r²SCAN+rVV10 predicts that ammineite (Cu(NH3)2Cl2) has a conventional cell volume (Z = 4) of 460.2 Å³ and a volume per atom of 10.46 Å³. PET-OMAD-S+D3(BJ) (machine-learned potential) predicts that BiSb3Se6 [Cm] has a conventional cell volume (Z = 2) of 515.2 Å³ and a volume per atom of 25.76 Å³. rVV10 gives orthorhombic Ti2Br5I [Amm2] a conventional cell volume of 472.5 Å³ and a number of atoms in the cell of 16. PET-OMAD-S (machine-learned potential) gives orthorhombic PdAu4 [Immm] a conventional cell volume (Z = 2) of 164.0 Å³. DFT-r2SCAN predicts that trigonal Sr3RhRu2O9 [P-3m1] has a conventional cell volume of 184.3 Å³ and a number of atoms in the cell of 15. PET-OMat-S+D3(BJ) (machine-learned potential) predicts that monoclinic SnO2 [P21/c] has a conventional cell volume (Z = 8) of 289.0 Å³. DFT (LDA) predicts that K2LaYTe4 [P2/m] has a conventional cell volume of 274.2 Å³, a number of formula units Z of 1 and a volume per atom of 34.27 Å³. DFT-r2SCAN gives Zr2C [P-3m1] a conventional cell volume of 52.38 Å³ and a number of formula units Z of 1. PET-OMAD-S (machine-learned potential) predicts that tetragonal Sc3Al2N5 [I4/mmm] has a conventional cell volume of 203.2 Å³, a number of formula units Z of 2 and a volume per atom of 10.16 Å³. PET-OMAD-S (machine-learned potential) predicts that HfPt2 [I4/mmm] has a conventional cell volume of 100.7 Å³ and a number of formula units Z of 2. PET-OMat-S (machine-learned potential) gives GeBi2Se4 [R-3m] a conventional cell volume (hexagonal axes, 21 atoms) of 555.5 Å³ and a volume per atom of 26.45 Å³. r²SCAN+D4 predicts that triclinic AsClF6 [P1] has a conventional cell volume of 131.3 Å³ and a number of formula units Z of 1. DFT-PBEsol gives triclinic AgGaCl3Br [P1] a conventional cell volume of 177.2 Å³ and a number of formula units Z of 1. r²SCAN+SOC predicts that ScRh4Ga3 [R-3m] has a conventional cell volume (hexagonal axes, Z = 3) of 339.6 Å³ and a volume per atom of 14.15 Å³. r²SCAN+D4 gives tetragonal (PCl4)(TeCl5) [P4/n] a conventional cell volume (Z = 2) of 641.3 Å³. r²SCAN0 gives Ba23Sr8CdO32 [P4/mmm] a conventional cell volume of 1268 Å³ and a number of formula units Z of 1.